Computed values

V2TaTiO6 (P1), temperature: 300 K by r2SCAN+U => third-order force as a percentage of the second-order force for classical thermal displacements 18, 4ph percentage of the scattering rate of heat-carrying modes 3, 100 × κ_C/(κ_P + κ_C) 2
Zn4RbAs3 (P4/mmm), temperature: 300 K by r2SCAN => third-order force as a percentage of the second-order force for classical thermal displacements 27, 4ph percentage of the scattering rate of heat-carrying modes 17, 100 × κ_C/(κ_P + κ_C) 11